DFT results

[r2SCAN+rVV10] P4/nmm LaOF(100) deposited on ML MoSe2 (remark: this method missed its lab check): static ε_zz of the film (z along the normal) = 15.0